According to revPBE, zinc-blende SiGe has a unit cell volume of 179.7 Å³ and a number of formula units Z of 4.
At the SevenNet-l3i5 (machine-learned potential) level, strontium titanium niobium oxide (Sr2TiNbO6) (P4/mmm, #123) shows a unit cell volume (10 atoms) of 130.0 Å³.
According to GGA-PBE, indium niobium oxide (InNbO3) (C2/m, #12) has a volume of the conventional unit cell (20 atoms) of 401.2 Å³.
At the r²SCAN level, W2Mo5Cr (P2/m) shows a unit cell volume of 244.8 Å³ and a number of formula units Z of 2.
According to GGA-PBE, Bi1 I1 Mg1 O2 (P4mm, #99) has a unit cell volume (Z = 1) of 107.8 Å³.
At the r²SCAN level, BaLa2Ag intermetallic (P4mm, #99) shows a unit cell volume of 151.2 Å³, a number of formula units Z of 1 and a volume per atom of 37.80 Å³.
At the GGA-PBEsol level, Au8Ag3In2 (Cmmm) shows a cell volume (26 atoms) of 506.6 Å³.
According to HSEsol, jeppeite (potassium hexatitanate) has a unit cell volume (Z = 2) of 517.9 Å³ and a volume per atom of 12.33 Å³.
At the r²SCAN+U level, lanthanum chromium iridium oxide (LaCrIrO6) (P312, #149) shows a volume of the unit cell (Z = 1) of 118.3 Å³.
According to r²SCAN+D3(BJ), Ga4NAs3 (Pmm2) has a conventional cell volume of 153.1 Å³ and a number of atoms in the cell of 8.
At the PBEsol+D3 level, N (elemental nitrogen) (P6_3/mmc, #194) (remark: doubtful: it relaxed to a cell whose proportions differ from the given one's by over 8%) shows a unit cell volume of 84.90 Å³ and a number of atoms in the cell of 4.
According to GGA-PBEsol, TaNb5Si2 (P-4m2) has a unit-cell volume of 129.8 Å³, a number of formula units Z of 1 and a volume per atom of 16.22 Å³.
At the r²SCAN level, Al8 B16 Bi7 Mo1 O48 (C2, #5) shows a unit-cell volume of 2158 Å³, a number of atoms in the cell of 160 and a volume per atom of 13.49 Å³.
At the rVV10 level, cobalt copper chromium sulfide (CoCuCrS4) (P222, #16) shows a unit cell volume (7 atoms) of 140.8 Å³.
According to r²SCAN+D3(BJ), chalcopyrite lithium indium disulfide (I-42d, #122) has a unit cell volume of 358.3 Å³ and a number of formula units Z of 4.
According to GGA-PBE, cesium barium niobium oxide (CsBa2Nb3O10) (P4/mmm, #123) has a volume of the unit cell of 256.0 Å³ and a number of formula units Z of 1.
At the HSE level, MgH12TeO9 (R3) shows a unit-cell volume (hexagonal axes, Z = 3) of 626.5 Å³.
According to r²SCAN0, Ga2 Ge1 S6 Sn1 (Fdd2, #43) has a volume of the unit cell of 3875 Å³ and a number of formula units Z of 16.
According to r²SCAN+rVV10, lithium calcium fluoride (LiCaF3) (Cmcm, #63) has a unit cell volume of 213.6 Å³ and a number of formula units Z of 4.
At the r²SCAN level, niobium germanide (NbGe3) (F222, #22) shows a unit-cell volume of 4859 Å³, a number of atoms in the cell of 288 and a volume per atom of 16.87 Å³.
According to DFT-LDA, cadmium zinc oxide (CdZnO2) (P-4m2, #115) has a cell volume V of 53.94 Å³, a number of atoms in the cell of 4 and a volume per atom of 13.48 Å³.
According to AM05, Pb7SnS8 (Fm-3m) has a cell volume V (Z = 4) of 1643 Å³ and a volume per atom of 25.67 Å³.
At the GGA-PBE level, PtFeCo3Ni3 intermetallic (P4mm, #99) shows a unit cell volume of 93.29 Å³ and a number of formula units Z of 1.
At the GGA-PBEsol level, vanadium chromium telluride (V4CrTe4) (I4/m, #87) shows a volume of the conventional unit cell of 351.0 Å³ and a number of formula units Z of 2.
According to PET-MAD-S 1.6 (machine-learned potential), yttrium zinc nitride (Y3ZnN) (Pm-3m, #221) has a cell volume (Z = 1) of 108.4 Å³.
According to r²SCAN, Ru2ZnAl2 (I4mm) has a unit cell volume of 134.5 Å³ and a number of atoms in the cell of 10.
According to r²SCAN, Cd1 Pb2 S2 Se1 (Imm2, #44) has a volume of the conventional unit cell (Z = 2) of 306.3 Å³ and a volume per atom of 25.52 Å³.
According to r²SCAN, cadmium iron sulfide (CdFe2S4) (I-42m, #121) has a volume of the unit cell of 309.0 Å³, a number of formula units Z of 2 and a volume per atom of 22.07 Å³.
According to PET-OMat-S (machine-learned potential), calcium manganese iron phosphide (CaMnFeP2) (I-4m2, #119) has a volume of the unit cell of 147.2 Å³ and a number of atoms in the cell of 10.
At the PET-MAD-S 1.6 (machine-learned potential) level, WC-type vanadium(III) nitride (P-6m2, #187) shows a volume of the conventional unit cell of 17.09 Å³ and a number of atoms in the cell of 2.
At the GGA-PBE level, RbAg intermetallic (Pm-3m, #221) shows a unit cell volume of 81.06 Å³ and a number of atoms in the cell of 2.
According to r²SCAN+rVV10, lanthanum iron rhodium telluride (La2FeRhTe6) (Cmcm, #63) has a volume of the conventional unit cell (Z = 8) of 2288 Å³.